Computed values

| formula | space group | system | theory | remark | result |
|---|---|---|---|---|---|
| Hg2Be3Se3Te2 | Cm | +1% uniaxial strain along [010] | HSE06 | - | longest distance from Be to its first shell of neighbours 2.489 Å; mean transverse strain -0.253 % |
| Al0.0625In0.9375As/GaSb interface on a (001) InAs substrate | - | - | HSE06 + SOC | - | electron barrier from the first layer into the second 0.824 eV; hole barrier from the first layer into the second -0.608 eV; computed first layer's gap 0.394 eV; computed second layer's gap 0.610 eV |
| NiAl(110) on MoSi2(110) (molybdenum disilicide structure) | - | - | r2SCAN+rVV10 | - | work of separation 3.39 J/m²; work of adhesion (at most twice the metal's surface energy) 3.39 J/m²; contact angle 46 degrees; spacing 2.16 Å |
| Ba2MgAl2Sb4 | C2/m | - | r2SCAN+rVV10 | - | energy above hull 61 meV/atom; cohesive energy 3.50 eV/atom; density 5.04 g/cm³; formation energy with spin-orbit coupling -0.732 eV/atom |
| NiPtCu | Imm2 | - | r²SCAN | - | log moment slope with log volume 1.60; hydrostatic bulk modulus 193 GPa |
| NiPt9Al2 | P4/mmm | - | r²SCAN | - | magnetisation 0.13 T; spin polarisation at Fermi level -11 % |
| AuRuF6 | C2/m | - | r2SCAN+rVV10 | - | electrons per atom (filled shells, Au 5d) 9.7; band centre from the valence band top (filled shells, Au 5d) -1.05 eV; electrons per atom (filled shells, Ru 4d) 5.3; band centre from the valence band top (filled shells, Ru 4d) -5.25 eV; electrons per atom (filled shells, F 2p) 5.5; band centre from the valence band top (filled shells, F 2p) -4.71 eV |
| TiMnSi4 | P2 | - | r²SCAN | - | states at the Fermi level 0.36 per eV per atom |
| TaTiNbMo3 | P2/m | - | TM | - | density of states within about 0.4 eV of the Fermi level 0.986 states/eV per atom |
| Ag4SnSb | P4/mmm | +0.5% biaxial strain in the (110) plane | PBEsol | without LO-TO splitting | top optical phonon 145 cm⁻¹ |
| NiAs-type scandium monotelluride | - | - | r2SCAN+rVV10 | - | shear modulus 39 GPa; Young's modulus 98 GPa |
| Ca3Sn2N2 | P21/m | - | r²SCAN | - | nearest neighbours (Sn–N) 2.11 Å; nearest neighbours (Ca–N) 2.33 Å; nearest neighbours (Sn–Sn) 2.75 Å |
| CaVTeO6 | P-31c | - | r²SCAN | - | Curie Weiss temperature -21 K |
| apatite-type Cd5(PO4)3Cl | - | - | r²SCAN | - | energy above hull 0.0 meV/atom; cohesive energy 4.43 eV/atom; density 5.48 g/cm³ |
| ordered Zr0.5Ti0.5CrGe | P21/m | (1 1 0) surface plane | r²SCAN | - | surface energy 1.92 J/m² |
| SrSnS2 | P21/c | - | r2SCAN+rVV10 | - | elastic constant (C44) 19.4 GPa; elastic constant (C55) 11.5 GPa; elastic constant (C66) 12.6 GPa; elastic constant (C15) -2.0 GPa; elastic constant (C25) -0.6 GPa; elastic constant (C35) -11.4 GPa |